Simulation summary

With PET-OMat-S (machine-learned potential), we obtain for NaLi2BiI6 [R3] (+3% biaxial strain in the (0001) plane) an energy relative to the unstrained cell of 5.333 meV/atom and a mean in-plane stress, positive in tension of 0.737 GPa.
With MACE-MPA-0+D3(BJ) (machine-learned potential), we obtain for rock-salt yttrium nitride [Fm-3m] (-0.5% biaxial strain in the (111) plane) an energy relative to the unstrained cell of 0.856 meV/atom and a mean in-plane stress, positive in tension of -1.924 GPa.
Calculations on MgGeN2 [R3m] (+0.5% uniaxial strain along [0001]) with TPSS yield an energy relative to the unstrained cell of -0.154 meV/atom and a uniaxial stress, positive in tension of 1.428 GPa.
Calculations on silver aluminum sulfide [P3m1] (+1.5% biaxial strain in the (11-20) plane, other dimensions held) with PET-OMAD-S (machine-learned potential) yield an energy relative to the unstrained cell of 4.947 meV/atom and a mean in-plane stress, positive in tension of 2.875 GPa.
Calculations on stannite Cu2HgSnSe4 [I-42m] (+1% biaxial strain in the (001) plane) with AM05 yield an energy relative to the unstrained cell of 0.807 meV/atom and a mean in-plane stress, positive in tension of 0.507 GPa.
Calculations on GaPOS3 [P1] (+1.2% uniaxial strain along [001]) with vdW-DF yield an energy relative to the unstrained cell of 0.236 meV/atom and a uniaxial stress, positive in tension of 0.301 GPa.
Calculations on rhombohedral aluminum carbide [R-3m] (-4.5% uniaxial strain along [1-100]) with r²SCAN yield an energy relative to the unstrained cell of 23.40 meV/atom and a uniaxial stress, positive in tension of -14.59 GPa.
With r²SCAN, we obtain for CuCdAlS3 [Cm] (+1% biaxial strain in the (001) plane) an energy relative to the unstrained cell of 1.241 meV/atom and a mean in-plane stress, positive in tension of 0.963 GPa.
Calculations on alpha-Al4SiC4 (+0.75% biaxial strain in the (0001) plane) with PET-OMAD-S (machine-learned potential) yield an energy relative to the unstrained cell of 1.745 meV/atom and a mean in-plane stress, positive in tension of 3.278 GPa.
Calculations on BiSbGeO5 [Cm] (+1.6% uniaxial strain along [001]) with CHGNet 0.3.0+D3(BJ) (machine-learned potential) yield an energy relative to the unstrained cell of 0.953 meV/atom and a uniaxial stress, positive in tension of 1.351 GPa.
With r²SCAN, we obtain for w-BN [P63mc] (+0.5% biaxial strain in the (11-20) plane) an energy relative to the unstrained cell of 0.828 meV/atom and a mean in-plane stress, positive in tension of 5.169 GPa.
Calculations on BiGaF6 [R-3] (+1% biaxial strain in the (11-20) plane) with r²SCAN yield an energy relative to the unstrained cell of 0.551 meV/atom and a mean in-plane stress, positive in tension of 0.642 GPa.
With r²SCAN, we obtain for Ga2AlP2As [P3m1] (+1.2% biaxial strain in the (0001) plane) an energy relative to the unstrained cell of 3.413 meV/atom and a mean in-plane stress, positive in tension of 2.214 GPa.
With r²SCAN, we obtain for MgCdS2 [P3m1] (-3% uniaxial strain along [1-100], other dimensions held) an energy relative to the unstrained cell of 6.337 meV/atom and a uniaxial stress, positive in tension of -2.647 GPa.
With r²SCAN, we obtain for In4S2Te3Se [P1] (+2% biaxial strain in the (010) plane) an energy relative to the unstrained cell of 2.691 meV/atom and a mean in-plane stress, positive in tension of 0.634 GPa.